DFT results

Within r2SCAN, tetragonal BeNi2 (I4/mcm, no. 140) is found to have a G-modulus of 84 GPa and an elastic modulus of 221 GPa.
orthorhombic Se4Sn2Zr (Pbam, no. 55) was studied in r²SCAN+rVV10, where its G-modulus equals 12 GPa and its elastic modulus equals 30 GPa.
Within r2SCAN, orthorhombic Ni3RuSi2 (Pmc2_1, no. 26) is found to have a G-modulus of 85 GPa and an elastic modulus of 228 GPa.
Within r2SCAN, orthorhombic Cr3Ge3HfTi2 (Pnma, no. 62) is found to have a G-modulus of 80 GPa and an elastic modulus of 197 GPa.
Within r²SCAN+U+rVV10, hexagonal NaNi4(CO3)3(OH)3·3H2O (P6_3, no. 173) is found to have a G-modulus of 38.5 GPa, an elastic modulus of 97.6 GPa, a Poisson ratio of 0.27, a density of 3.26 g/cm3, a modulus of hydrostatic compression of 70.4 GPa and a universal anisotropic index of 0.13. Experimentally, NaNi4(CO3)3(OH)3·3H2O (P63) has a density of 3.18 g/cm³ (kambaldaite, measured specific gravity).
Within r²SCAN+rVV10, monoclinic BiSe4Te (P2/m, no. 10) is found to have a G-modulus of 11.2 GPa, an elastic modulus of 30.5 GPa, a Poisson ratio of 0.36, a density of 6.53 g/cm3, a modulus of hydrostatic compression of 33.6 GPa and a universal anisotropic index of 3.4.
cubic AlAu3 (Pm-3m, no. 221) was studied in r2SCAN, where its G-modulus equals 25 GPa and its elastic modulus equals 71 GPa.
monoclinic C4S6 (P2_1/c, no. 14) was studied in r²SCAN+rVV10, where its G-modulus equals 7 GPa and its elastic modulus equals 18 GPa.
Within r²SCAN+U, BaFeCr2O8 (P-1) is found to have a G-modulus of 23.0 GPa, an elastic modulus of 50.7 GPa, a Poisson ratio of 0.10, a density of 3.91 g/cm3, a modulus of hydrostatic compression of 17.3 GPa and a universal anisotropic index of 2.0.
Within r2SCAN, cubic CaRh4Zr (F-43m, no. 216) is found to have a G-modulus of 75.0 GPa, an elastic modulus of 197 GPa, a Poisson ratio of 0.31, a density of 8.94 g/cm3, a modulus of hydrostatic compression of 177 GPa and a universal anisotropic index of 0.31.
Within r2SCAN, trigonal Ba2In4Sr3 (P-3m1, no. 164) is found to have a G-modulus of 9.2 GPa, an elastic modulus of 24.5 GPa, a Poisson ratio of 0.32, a density of 4.82 g/cm3, a modulus of hydrostatic compression of 22.5 GPa and a universal anisotropic index of 3.2.
Sr2CaMoO6 (P21/c) was studied in r2SCAN, where its G-modulus equals 63 GPa and its elastic modulus equals 162 GPa.